formula & symmetry & functional & remark & E_f [eV per atom] \\
\hline
ZnIn2SiN4 & Pc & r2SCAN meta-GGA & - & -0.5 \\
CaLa3S4 & Pm-3m & r2SCAN+rVV10 & - & -2.4 \\
ordered Hg0.5Cd0.5S0.75Te0.25 & No. 160 & DFT-LDA & doubtful: it includes the strain energy of another functional's geometry & -0.4 \\
CsPuWO6 & Imma & r2SCAN meta-GGA & - & -2.6 \\
C10H8N4O2 & P-1 & r2SCAN+rVV10 & - & 0.1 \\
CrB-type NbB & Cmcm & r2SCAN meta-GGA & - & -0.9 \\
YWB4 & Cmmm & r2SCAN meta-GGA & - & -0.6 \\
Cu2Ge & No. 225 & PET-OMat-S (machine-learned potential) & - & 0.1 \\
Cs2Sb & No. 62 & r2SCAN+D3 & - & -0.6 \\
K4RuF6 & No. 167 & r2SCAN meta-GGA & - & -2.6 \\
ordered MgSe0.25Te0.75 & No. 65 & r2SCAN+SOC & doubtful: it includes the strain energy of another functional's geometry & -1.1 \\
TaRhCoZn & No. 216 & TM & doubtful: it includes the strain energy of another functional's geometry & -0.4 \\